Task: estimate the DFT (PBE) result for the mercury indium aluminum oxide HgInAlO4 [Cm, monoclinic].
Answer: unit cell volume 181.2 Å³ and number of formula units Z 2

Task: estimate the r2SCAN+rVV10 result for the lithium bismuth sulfide LiBi3S5 [C2/m, monoclinic].
Answer: unit cell volume 860.0 Å³ and number of formula units Z 4